Calculated properties

## lanthanum nickel manganese oxide (No. 225)
r2SCAN+U results
fully spin-polarised energy range at the top of the valence band: 0.75 eV
CBM offset between the two spin channels: 1.18 eV